DFT results

Compound; Space group; Functional; Remark; Computed bandgap in the monolayer limit [eV]
Au(SeO3)Cl; P-1; HSE06; -; 2.93
SbAsO4; P21/m; HSE06; -; 5.21
GaAlF4 (gallium aluminum fluoride); C2/m; HSE06; -; 5.40
TmOI; P4/nmm; HSE06; 4f levels left out; 4.35
C14H12CdN8S2; P-1; HSE06; -; 2.95